{"compound": "CuZnScO3", "space_group": "R3m", "system": "(01-12) surface", "method": "DFT (r2SCAN)", "surface energy σ [J m-2]": 1.40}
{"compound": "K4Tl8La4SeS11(001) surface", "space_group": "Pm", "method": "r2SCAN+rVV10", "surface energy σ [J m-2]": 0.18}
{"compound": "HgZn4Te5", "space_group": "R3m", "system": "(11-20) surface, 4.4 Å film", "method": "PET-OMAD-S (machine-learned potential)", "surface energy σ [J m-2]": 0.23}
{"compound": "Zr3P", "space_group": "Pnma", "system": "(001) surface", "method": "DFT (r2SCAN)", "surface energy σ [J m-2]": 1.92}
{"compound": "In5SnBi3", "space_group": "P-43m", "system": "(221) surface", "method": "r2SCAN+rVV10", "surface energy σ [J m-2]": 0.50}
{"compound": "Bi3AsTe3(010) surface", "space_group": "P21/m", "system": "6.5 Å thick film", "method": "BLYP", "remark": "doubtful: it includes the strain energy of another functional's geometry", "surface energy σ [J m-2]": 0.14}
{"compound": "SmMoFe11(011) surface", "space_group": "Imm2", "method": "DFT (r2SCAN)", "surface energy σ [J m-2]": 2.03}
{"compound": "Rh5B4(0001) surface", "space_group": "P63/mmc", "system": "outermost layer Rh, subsurface B", "method": "DFT (r2SCAN)", "surface energy σ [J m-2]": 1.84}
{"compound": "MgP4(100) surface", "space_group": "P21/c", "method": "DFT (r2SCAN)", "remark": "may be polar", "surface energy σ [J m-2]": 1.36}
{"compound": "Cu2ZnSiSeS3", "space_group": "Cm", "system": "(001) surface", "method": "DFT (r2SCAN)", "surface energy σ [J m-2]": 0.47}
{"compound": "Ca24Mg7PdO32", "space_group": "C2/m", "system": "(201) surface", "method": "DFT (r2SCAN)", "surface energy σ [J m-2]": 0.72}
{"compound": "VMo2O6(211) surface", "space_group": "P42/mnm", "method": "DFT (r2SCAN)", "surface energy σ [J m-2]": 1.24}
{"compound": "InGa2Te4(101) surface", "space_group": "I-42m", "system": "16.3 Å thick film", "method": "DFT (r2SCAN)", "surface energy σ [J m-2]": 0.24}
{"compound": "La2MgO4(131) surface", "space_group": "Cmce", "method": "DFT (r2SCAN)", "surface energy σ [J m-2]": 1.14}
{"compound": "NaS2", "space_group": "I-42d", "system": "(001) surface, ending in Na over 2 S and 2 S", "method": "DFT (r2SCAN)", "surface energy σ [J m-2]": 0.28}
{"compound": "ottemannite Sn2S3(101) surface", "system": "outermost layer Sn, subsurface a half layer of S and 2 S", "method": "r2SCAN+rVV10", "surface energy σ [J m-2]": 0.29}